| Formula | Symmetry | Theory | Result | expt. |
|---|---|---|---|---|
| TaHfC₂ | R3̄m | r²SCAN, quasi-harmonic to first order, at constant pressure, with the electrons' part, if any | heat capacity at constant pressure at 300 K (r2SCAN) 76.0 J/(mol K) | - |
| chalcopyrite cadmium silicon diarsenide (CdSiAs2) | I4̄2d | r2SCAN | mean linear expansion coefficient α at 300 K 5.397 ppm/K; Gruneisen gamma at 300 K 0.706; Cp at 300 K 91.12 J/(mol K); S_298.15 132.56 J/(mol K) | standard entropy 150.8 J/(mol K) |